Calculated properties

We ran r²SCAN on PaLaBa2O6 (P21/c, No. 14) and found that its n-type DOS effective mass is 14 m_0, its effective density of states at the conduction band edge at room temperature is 1.4e+21 per cm³, its energy offset of the second conduction band from the first is 0.00 eV, its effective mass of a hole (m*_h) is 1.8 m_0, its valence band DOS mass is 2.4 m_0 and its effective density of states for holes at room temperature is 9.4e+19 per cm³.
When K2Cr3Cl2F6 (P21/c) is calculated with r2SCAN+U and HSE06, the high-frequency relative permittivity is 2.48, the ionic contribution to the dielectric constant is 6.12, the refractive index n is 1.58, the double refraction is 0.095, the reflectance R (hν < E_g) is 0.050 and the electronic polarisability is 18.1 Å³ per formula unit.
We ran LDA on MnCu4Al5 (P4/mmm) and found that its density of states within about 0.2 eV of the Fermi energy is 0.359 states/eV per atom, its spin polarization near the Fermi level is -39.63 % and its largest local magnetic moment (spin contribution) is 0.969 μB.
We ran HSE06 on RhBaF6 (R-3m, No. 166) and found that its calculated bandgap energy is 2.24 eV.
When Cl at the Te position in HgMgTe2 (I-42d, No. 122) (1 out of 20) is calculated with MACE-MPA-0 (machine-learned potential), the substitutional energy is -1.10 eV.
We ran r²SCAN on CoCr3Ti2 (R-3m, No. 166) and found that its average spin moment per Cr atom including induced moments is 0.88 μB and its average spin moment per Co atom including induced moments is 0.82 μB.
When an a-TaO1.52N0.65 gate dielectric on 4H-SiC is calculated with r2SCAN with hybrid band edges (remark: a learned potential made the glass; this method failed a lab check: barrier for electrons), the electron injection barrier is -0.28 eV.
When Ta6Ba4O19 (I23, No. 197) is calculated with r²SCAN, the α_V/3 at room temperature (r2SCAN, full QHA) is 8.4 ppm/°C and the fraction of the positive contribution to thermal expansion canceled by modes with negative Grüneisen parameters at room temperature (r2SCAN) is 1 %.
We ran r²SCAN on SnPd3Sc4 (R-3m, No. 166) and found that its density of states at the Fermi energy is 0.65 per eV per atom.
We ran r²SCAN on Mo3Nb2Ta(100) surface (P4/mmm, No. 123) (half a plane of Mo termination above TaNb2) and found that its workfunction is 3.81 eV.
When Mn2BiSe4 (Cmcm, No. 63) is calculated with r²SCAN, the density of states at the Fermi energy is 0.29 per eV per atom.
We ran HSE06 on Ca3V12O32B (P1, No. 1) (remark: the magnetic order is undecided) and found that its largest site-resolved magnetic moment is 0.77 μB, its μ_0M is 0.10 T and its energy gain of the FM state over the most stable alternative spin configuration is 0.0 meV per magnetic atom.